Calculated properties

Mo₂Ba₃O₉ [R-3c] was studied in a learned potential, on slabs that it relaxed and DFT didn't, where its mean surface energy of the equilibrium shape, from slabs that a learned potential relaxed and DFT didn't equals 0.61 J/m², its share of the equilibrium shape on its main form of face, from slabs that a learned potential relaxed and DFT didn't equals 73 %, its flatness of the equilibrium shape, from slabs that a learned potential relaxed and DFT didn't equals 1.44, its elongation of the equilibrium shape, from slabs that a learned potential relaxed and DFT didn't equals 1 and its sphericity of the equilibrium shape, from slabs that a learned potential relaxed and DFT didn't equals 0.874.
orthorhombic barium orthosilicate was studied in a learned potential, on slabs that it relaxed and DFT didn't, where its mean surface energy of the equilibrium shape, from slabs that a learned potential relaxed and DFT didn't equals 0.91 J/m², its share of the equilibrium shape on its main form of face, from slabs that a learned potential relaxed and DFT didn't equals 24 %, its flatness of the equilibrium shape, from slabs that a learned potential relaxed and DFT didn't equals 1.12, its elongation of the equilibrium shape, from slabs that a learned potential relaxed and DFT didn't equals 1.014 and its sphericity of the equilibrium shape, from slabs that a learned potential relaxed and DFT didn't equals 0.95.